{"compound": "Ta2VRu", "space_group": "Fm-3m, cubic", "method": "DFT-r2SCAN", "Curie point [K]": 366, "T_MFA [K]": 438, "Weiss constant θ [K]": 438, "spin-wave bandwidth [meV]": 361}
{"compound": "In0.0625Ga0.9375N/Al0.3125Ga0.6875N on GaN(10−10)", "method": "HSE06 with spin–orbit coupling", "remark": "this method failed a lab check: barrier for holes", "valence band step from the second layer to the first layer [eV]": 0.254}